Simulation summary

Within PBEsol, BaSrZrPbO$_6$ (No. 131) is found to have a unit cell volume (20 atoms) of 296.6 Å³.
Ti2CN (P63/mmc) was studied in r²SCAN, where its unit cell volume (8 atoms) equals 79.84 Å³ and its volume per atom equals 9.980 Å³.
Within CHGNet 0.3.0 (machine-learned potential), Sb$_2$AsTe (No. 12) (remark: doubtful: it relaxed to a cell whose proportions differ from the given one's by over 8%) is found to have a unit cell volume of 939.8 Å³, a number of formula units Z of 8 and a volume per atom of 29.37 Å³.
hydrogen bromide phase III was studied in PET-MAD-S 1.6+D3(BJ) (machine-learned potential), where its unit cell volume equals 179.5 Å³ and its number of atoms in the cell equals 8.
ZrGeSi$_4$N$_8$ (No. 6) was studied in PET-MAD-S 1.6+D3(BJ) (machine-learned potential), where its unit cell volume (Z = 1) equals 163.6 Å³ and its volume per atom equals 11.69 Å³.
Within r²SCAN, Ta2V2Fe3 (P6/mmm) is found to have a unit cell volume of 94.50 Å³ and a number of atoms in the cell of 7.
Within r²SCAN, the Ca-Rh-Ga compound Ca$_3$RhGa$_3$ (No. 63) is found to have a unit cell volume of 633.6 Å³ and a number of atoms in the cell of 28.
HfWO5 (Pm) was studied in PBEsol, where its unit cell volume equals 95.25 Å³ and its number of atoms in the cell equals 7.
Within r²SCAN, the Li-Mg-Pt compound Li$_5$Mg$_3$Pt$_8$ (No. 221) is found to have a unit cell volume (Z = 1) of 219.2 Å³.
Within r²SCAN, SrCaSi (P4/nmm) is found to have a unit cell volume (Z = 2) of 187.9 Å³.
the In-Al compound InAl$_2$ (No. 12) was studied in vdW-DF-cx, where its unit cell volume (Z = 2) equals 118.3 Å³.
Within PBEsol, the Fe-Pt-Ni compound Fe$_3$PtNi (No. 99) is found to have a unit cell volume (10 atoms) of 119.9 Å³.